Calculated properties

Within first-order quasi-harmonic phonons in HSE06 (with r²SCAN's k-mesh correction), chalcopyrite AlLiTe2 is found to have an average linear thermal expansion coefficient at 300 K (HSE06) of 11.3 10⁻⁶/K, a mode-averaged Gruneisen parameter ⟨γ⟩ from HSE06 at T = 300 K of 0.79, a HSE06-calculated thermal pressure slope α_V·K_T at 300 K of 0.99 MPa/K, a vibrationally corrected HSE06 volume V at T = 300 K of 30.42 Å³/atom, an absolute ratio of negative- to positive-Grüneisen mode contributions to thermal expansion at 300 K (HSE06) of 11 % and a HSE06 axial thermal expansivity along a at T = 300 K of 19.0 10⁻⁶/K.
Within HSE06+D3, orthorhombic Ho2PoS2 (Immm, #71) is found to have a ΔE_f of -2.00 eV atom⁻¹.
Within r²SCAN, tetragonal Ni4Sr2GeAs3 (P-4m2, #115) (remark: metallic, and in good metals electrons carry most of the heat) is found to have a bulk-to-shear modulus ratio of 1.98, a longitudinal wave velocity of 4.91 km/s, a transverse elastic wave velocity v_t of 2.70 km/s, an average sound speed v_avg of 3.01 km/s, a characteristic Debye temperature Θ of 347 K and a lower limit of lattice thermal conductivity of 0.86 W/mK.
Within r²SCAN, YMg9Zn2 (I41/amd) is found to have a real permittivity ε′ at 633 nm of -19 and an ε″(633 nm) of 22.